With DFT-r2SCAN, we obtain for the Ba-Al pair (Ba_Hf–Al_Hf) in baddeleyite-type HfO2 (remark: the host may rearrange around Al_Hf–Ba_Hf(-1); the host may rearrange around Ba_Hf(0)) a binding energy (positive if they attract) (Al_Hf(-1) + Ba_Hf(0) → Al_Hf–Ba_Hf(-1)) of 2.03 eV.
With DFT-HSE06, we obtain for the Cl-C pair (Cl_O–C_Al) in α-Al2O3 (remark: C_Al–Cl_O(-2) can rearrange into a lower defect; C_Al–Cl_O(-2) has rearranged away from the named sites; C_Al–Cl_O can rearrange into a lower defect; the host may rearrange around C_Al(-3)) a binding energy (positive if they attract) (C_Al(-3) + Cl_O(+1) → C_Al–Cl_O(-2)) of 3.30 eV.